Simulation summary

Crystal	Symmetry	Theory	Bulk modulus [GPa]
Th3CdAs2	Cmcm	r²SCAN+rVV10	94
Sr2YNbO6	P21/c	r²SCAN	147
Be2SeS	I-42d	r²SCAN	88
Sc4Ru3Au	P4/mmm	r²SCAN	144
Ru4RhAl5	P4/mmm	r²SCAN	221
FePt2Cu	Pmmm	r²SCAN	219
Ba2Cu3VS6	C2/c	r²SCAN	42
InGa3P2Bi2	P-4m2	PET-OMAD-S (machine-learned potential)	53